Computed values

DFT (r2SCAN) run on monoclinic silver carbonate finished: unit-cell volume = 150.1 Å³, number of atoms in the cell = 12, volume per atom = 12.51 Å³
PET-MAD-S 1.6+D3(BJ) (machine-learned potential) run on PtSn2Nb2S10 (space group No. 8) finished: unit cell volume (30 atoms) = 647.0 Å³
DFT (r2SCAN) run on BaRhBiO6 (space group No. 163) finished: unit-cell volume = 292.4 Å³, number of atoms in the cell = 18
r²SCAN+U run on CuMn2AlO6 (space group C2/c) finished: volume of the unit cell (Z = 4) = 428.8 Å³